| compound | symmetry | theory | result |
|---|---|---|---|
| AuRh₄La₂As₃ | P4̄m2 | r²SCAN | shortest Rh–As bond length 2.36 angstrom; shortest Rh–Au bond length 2.63 angstrom; shortest La–Rh bond length 3.15 angstrom |
| Ti₂ZrTe₄ | C2/m | r2SCAN+rVV10 | bare plasma frequency ω_pl 1.87 eV; rms electron group velocity at E_F 2.78 ×10⁵ m/s; electrical resistivity times electron MFP 41.1 ×10⁻¹⁶ Ω m²; ħω_p,min 1.37 eV; largest principal plasma frequency 2.39 eV; resistivity–mean free path product along the best axis 24.6 ×10⁻¹⁶ Ω m² |